First-principles data

* Ge2OF2 (space group C2/m, no. 12): r2SCAN+rVV10 E_form -1.83 eV atom⁻¹
* SrLaCuFeO5 (space group Pmmm, no. 47): DFT-r2SCAN E_form -2.38 eV atom⁻¹